[HSE06 with spin–orbit coupling] Cu2CdGeTe3S (Cm): undoped conductivity over relaxation time (best conducting, 600 K) = 0.0060 ×10¹⁸ per Ω m s, undoped conductivity over relaxation time (best conducting, 900 K) = 0.098 ×10¹⁸ per Ω m s, undoped conductivity over relaxation time (second, 600 K) = 0.0040 ×10¹⁸ per Ω m s, undoped conductivity over relaxation time (second, 900 K) = 0.070 ×10¹⁸ per Ω m s, undoped conductivity over relaxation time (third, 600 K) = 0.0035 ×10¹⁸ per Ω m s, undoped conductivity over relaxation time (third, 900 K) = 0.062 ×10¹⁸ per Ω m s
[HSE06 with spin–orbit coupling] Zr2N2S (P-3m1, No. 164): undoped conductivity over relaxation time (a, 900 K) = 0.00079 ×10¹⁸ per Ω m s, undoped conductivity over relaxation time (c, 900 K) = 0.00063 ×10¹⁸ per Ω m s
[r2SCAN with spin–orbit coupling] HfZr2N4 (Cmcm, No. 63) (remark: The undoped crystal's own electrons and holes change the coefficient by 10 μV/K or more up to 10¹⁸ per cm³ at 300 K, up to 10¹⁹ at 600 K and up to 10²⁰ at 900 K, and the second set's often at heavier doping and lower temperature too. Those values, of which some even have their sign reversed, hang on the gap, and on giving electrons and holes the same relaxation time. r2SCAN usually makes a gap too narrow. HSE06 gives these bands a gap of 0.71 eV): undoped conductivity over relaxation time (300 K) = 0.013 ×10¹⁸ per Ω m s, undoped conductivity over relaxation time (600 K) = 0.45 ×10¹⁸ per Ω m s, undoped conductivity over relaxation time (900 K) = 1.8 ×10¹⁸ per Ω m s
[r2SCAN with spin–orbit coupling] AgScCr2O8 (I-4m2, No. 119) (remark: The undoped crystal's own electrons and holes change the coefficient by 10 μV/K or more up to 10¹⁸ per cm³ at 600 K and up to 10¹⁹ at 900 K, and the second set's often at heavier doping and lower temperature too. Those values, of which some even have their sign reversed, hang on the gap, and on giving electrons and holes the same relaxation time. r2SCAN usually makes a gap too narrow. HSE06 gives these bands a gap of 1.73 eV): undoped conductivity over relaxation time (600 K) = 0.0026 ×10¹⁸ per Ω m s, undoped conductivity over relaxation time (900 K) = 0.058 ×10¹⁸ per Ω m s